Computed values

Compound & Symmetry & System & Functional & Remark & Result \\
\hline
orthorhombic Ni1 S3 Y1 & Pnma & biaxial ε$_{∥}$ = -1%, (001) plane & PBEsol+DMFT & - & electronic heat capacity coefficient γ 6.370 mJ/(mol K²) \\
rhombohedral Co1 Fe3 Ta1 Zr1 & R3m & - & PBEsol+DMFT & - & electronic heat capacity coefficient γ 37.086 mJ/(mol K²) \\
cubic Ir1 Ta7 & Pm$\bar{3}$ & - & r²SCAN & - & energy above hull 11 meV/atom; cohesive energy 8.12 eV/atom; states at Fermi level 0.90 per eV per atom; unenhanced Sommerfeld coefficient 16.96 mJ/(mol K²); density 17.17 g/cm³; formation energy with spin-orbit coupling -0.281 eV/atom \\
orthorhombic Au1 Cu2 Ga1 S4 & Ama2 & - & PBEsol+DMFT & doubtful: differences from other cells or methods may come from unequal k-meshes, smearings or other settings & electronic heat capacity coefficient γ 9.552 mJ/(mol K²) \\
trigonal Ga1 Rh3 Ti2 & P$\bar{3}$m1 & - & r²SCAN & - & energy above hull 48 meV/atom; cohesive energy 5.61 eV/atom; states at Fermi level 0.87 per eV per atom; unenhanced Sommerfeld coefficient 12.30 mJ/(mol K²); density 9.18 g/cm³ \\
ScCo6Si6 & P6/mmm & - & r²SCAN & - & energy above hull 101 meV/atom; cohesive energy 5.12 eV/atom; states at Fermi level 0.29 per eV per atom; unenhanced Sommerfeld coefficient 8.7 mJ/(mol K²); density 6.20 g/cm³ \\
orthorhombic Sm1 Zn2 & Imma & - & r²SCAN & - & states at Fermi level 0.77 per eV per atom; unenhanced Sommerfeld coefficient 5.43 mJ/(mol K²); density 7.59 g/cm³ \\
cubic C1 Mg1 Ti3 & Pm$\bar{3}$m & - & PBEsol+DMFT & - & electronic heat capacity coefficient γ 8.580 mJ/(mol K²) \\
CeHBr & R-3m & - & r²SCAN+rVV10 & - & energy above hull 0.0 meV/atom; cohesive energy 4.09 eV/atom; states at Fermi level 0.30 per eV per atom; unenhanced Sommerfeld coefficient 2.10 mJ/(mol K²); density 5.23 g/cm³ \\
orthorhombic Fe5 Mn1 & Amm2 & - & PBEsol+DMFT & - & electronic heat capacity coefficient γ 23.940 mJ/(mol K²) \\
amorphous Al$_{0.61}$Mg$_{0.23}$Ca$_{0.16}$O$_{x}$N$_{y}$ (N/(N+O) = 0.47) & - & - & r²SCAN+rVV10 & a learned potential made the glass & vibrational entropy at 300 K 1.76 k_B per atom; zero-point energy 83.5 meV/atom \\
rhombohedral Li4 Mn3 S8 V1 & R$\bar{3}$m & - & r²SCAN & - & energy above hull 19 meV/atom; cohesive energy 3.97 eV/atom; states at Fermi level 0.37 per eV per atom; unenhanced Sommerfeld coefficient 13.9 mJ/(mol K²); density 3.20 g/cm³ \\